DFT-r2SCAN gives Au8Zn3 (space group C2/m) a conventional cell volume of 365.5 Å³ and a number of atoms in the cell of 22.

AM05 gives Ca4Mn3Zn (space group Pmm2) a cell volume of 196.3 Å³ and a number of atoms in the cell of 8.

DFT-r2SCAN gives K4ZnBeO4 (space group I222) a unit-cell volume (20 atoms) of 305.6 Å³.

DFT-PBEsol gives BeHgSn2As4 (space group I-42m) a cell volume of 395.0 Å³ and a number of atoms in the cell of 16.

r2SCAN0 gives cubic BaF2 (space group Fm-3m) a unit cell volume of 235.4 Å³, a number of formula units Z of 4 and a volume per atom of 19.62 Å³.

r2SCAN+U predicts that MnBr2 (space group Pnnm) has a unit cell volume (Z = 2) of 162.8 Å³.

DFT-PBEsol gives Sc4Ru3Si (space group P4/mmm) a cell volume V (8 atoms) of 129.2 Å³.

DFT-PBEsol predicts that Sc2SbAsO6 (space group Pm) has a cell volume V (Z = 1) of 144.5 Å³.

optB88-vdW gives TaW2MoS8 (space group P3m1) a cell volume V of 225.5 Å³, a number of atoms in the cell of 12 and a volume per atom of 18.79 Å³.

SevenNet-0 (machine-learned potential) predicts that Ir7Ga (space group Fm-3m) has a unit cell volume (Z = 4) of 467.0 Å³ and a volume per atom of 14.60 Å³.

r2SCAN+rVV10 predicts that AuAsS (space group P2_1) has a unit-cell volume (Z = 2) of 134.8 Å³.

DFT-r2SCAN predicts that CsVN2 (space group Fd-3m) has a unit-cell volume (32 atoms) of 575.0 Å³.

DFT-PBEsol predicts that SnGe2SiO8 (space group Immm) has a unit cell volume of 233.8 Å³ and a number of atoms in the cell of 24.

DFT-r2SCAN predicts that Sr2Ga2S5 (space group Pbca) has a cell volume of 1698 Å³ and a number of formula units Z of 8.

revTPSS gives LiZr2Mo (space group P4/mmm) (remark: doubtful: it relaxed to a cell whose proportions differ from the given one's by over 8%) a unit cell volume (Z = 1) of 75.99 Å³.

DFT-PBEsol gives BaSnS3 (space group P6_3/mmc) a volume of the unit cell of 250.7 Å³ and a number of atoms in the cell of 10.